First-principles data

compound; space group; method; remark; result
Zn3CdHgSeTe4; Pm; Stillinger-Weber (force field); -; "unit cell volume (20 atoms) 583.4 Å³; volume per atom 29.17 Å³"
Mn2Fe3Co2; Cm; MACE-MPA-0 (machine-learned potential); -; "unit cell volume (Z = 2) 158.8 Å³; volume per atom 11.34 Å³"
W2SiN; P2; PBEsol; -; volume of the unit cell (4 atoms) 50.75 Å³
PbB2HfO6; R-3; LDA; -; "unit-cell volume (hexagonal axes) 352.4 Å³; number of formula units Z 3"
TiNbMn4; P-3m1; PBE; -; unit cell volume (Z = 2) 155.2 Å³
tin niobate (SnNb2O6); R3; r²SCAN; -; "unit cell volume (hexagonal axes) 1127 Å³; number of atoms in the cell 81"
Li3PrSb2; P-3m1; r2SCAN+rVV10; -; "unit-cell volume 134.8 Å³; number of atoms in the cell 6"
In2Al3GaAs4Sb2; P1; PBEsol; doubtful: it relaxed to a cell whose proportions differ from the given one's by over 8%; "cell volume 316.8 Å³; number of formula units Z 1"
diamond cubic silicon; -; PBEsol; -; volume of the conventional unit cell (8 atoms) 161.0 Å³
IrAlS; Pmn21; r²SCAN; -; "unit cell volume 97.75 Å³; number of formula units Z 2; volume per atom 16.29 Å³"
Mo3Co3Ge2Si; P-6; MACE-MPA-0 (machine-learned potential); -; "unit cell volume 116.7 Å³; number of atoms in the cell 9; volume per atom 12.97 Å³"
α-WB; I41/amd; r2SCAN0; -; "unit cell volume (16 atoms) 163.0 Å³; volume per atom 10.19 Å³"